First-principles data

| crystal | space group | method | remark | result |
|---|---|---|---|---|
| Ga2Al6P6BiSb | Cm | DFT-PBEsol | - | conventional cell volume 722.0 Å³; number of formula units Z 2 |
| rhombohedral WS2 | - | rev-vdW-DF2 | - | conventional cell volume (hexagonal axes) 162.6 Å³; number of formula units Z 3 |
| Co5 Ru3 | #25 | MACE-MPA-0 (machine-learned potential) | - | unit cell volume (Z = 1) 97.41 Å³ |
| RbLiZnS2 | C2/c | optB88-vdW | - | unit cell volume (20 atoms) 449.8 Å³ |
| Cs1 Nd1 S2 | #194 | DFT-PBEsol | - | cell volume V (Z = 2) 236.6 Å³; volume per atom 29.58 Å³ |
| Ge2 Ni1 | #139 | DFT-r2SCAN | - | unit cell volume (6 atoms) 88.64 Å³ |
| HfSi2C2Sn | P3m1 | DFT-PBEsol | - | unit cell volume (12 atoms) 187.7 Å³; volume per atom 15.64 Å³ |
| ZnIn2S4 | Cmc21 | r2SCAN+rVV10 | - | cell volume (Z = 4) 664.7 Å³; volume per atom 23.74 Å³ |
| CuAgCl8 | C2 | r2SCAN+rVV10 | - | cell volume V 529.6 Å³; number of formula units Z 2 |
| Ta | Im-3m | DFT-PBEsol | - | volume of the conventional unit cell (2 atoms) 35.30 Å³ |
| Ba1 Cd1 Sb2 | #129 | optB88-vdW | - | cell volume V (Z = 2) 268.8 Å³; volume per atom 33.60 Å³ |
| Cs6 K2 O1 | #139 | r2SCAN+rVV10 | - | unit cell volume (Z = 2) 1487 Å³ |
| D023 ZrAl3 | #139 | EAM (force field) | - | volume of the unit cell (Z = 4) 295.5 Å³ |
| In1 N1 Sr1 | #129 | DFT-HSE06 | - | volume of the unit cell 124.9 Å³; number of atoms in the cell 6; volume per atom 20.82 Å³ |
| Fe3 Pt1 | #123 | MACE-MPA-0 (machine-learned potential) | - | cell volume V 52.27 Å³; number of atoms in the cell 4 |
| bcc Cu | - | MACE-MPA-0 (machine-learned potential) | - | cell volume 24.23 Å³; number of atoms in the cell 2 |
| Cs4ZnGe3Cl12 | R3m | r2SCAN+rVV10 | - | unit cell volume (hexagonal axes) 1763 Å³; number of atoms in the cell 60 |
| Lu1 P1 Pt1 | #187 | DFT-r2SCAN | - | cell volume V 54.51 Å³; number of formula units Z 1; volume per atom 18.17 Å³ |
| Ca1 O6 V2 | #12 | PET-MAD-S 1.6 (machine-learned potential) | - | unit cell volume 276.6 Å³; number of formula units Z 2 |
| Ge2 P1 Pd6 | #189 | DFT-r2SCAN | - | unit cell volume (Z = 1) 132.1 Å³; volume per atom 14.68 Å³ |
| L21 TiRu2Ge | - | PET-MAD-S 1.6 (machine-learned potential) | - | conventional cell volume 221.3 Å³; number of formula units Z 4 |
| Ag1 La1 O6 Ti2 | #65 | r2SCANh | - | cell volume V 463.2 Å³; number of formula units Z 4 |
| Re1 S3 Ta1 Te1 | #156 | SCAN+rVV10 | - | volume of the conventional unit cell (Z = 1) 116.7 Å³ |
| Ag1 Co1 O2 | #123 | BLYP | not the ground state | volume of the conventional unit cell 47.79 Å³; number of atoms in the cell 4; volume per atom 11.95 Å³ |
| Sc4P3S | Pm-3m | DFT-PBEsol | - | unit-cell volume 142.2 Å³; number of atoms in the cell 8 |
| Au2 Ba2 Co1 O2 Se2 | #139 | DFT-r2SCAN | doubtful | unit cell volume (18 atoms) 355.0 Å³ |
| 1T-ZrTe2 | #164 | r2SCAN+D3(BJ) | - | unit-cell volume (3 atoms) 92.15 Å³ |
| CSi11 | P3m1 | GFN1-xTB (tight binding) | - | cell volume (12 atoms) 242.1 Å³ |
| Ce1 P1 Sc1 Se1 | #160 | DFT-PBE | - | unit cell volume (hexagonal axes) 270.5 Å³; number of formula units Z 3 |
| B8 Fe1 Mn1 | #10 | PET-OMat-S (machine-learned potential) | - | volume of the unit cell 71.96 Å³; number of atoms in the cell 10 |
| Al3 As2 P1 | #44 | PET-MAD-S 1.6 (machine-learned potential) | - | unit cell volume (12 atoms) 265.2 Å³; volume per atom 22.10 Å³ |
| C1 Se2 | #136 | PET-OMAD-S+D3(BJ) (machine-learned potential) | doubtful: it relaxed to a cell whose proportions differ from the given one's by over 8% | cell volume V 156.7 Å³; number of atoms in the cell 6; volume per atom 26.12 Å³ |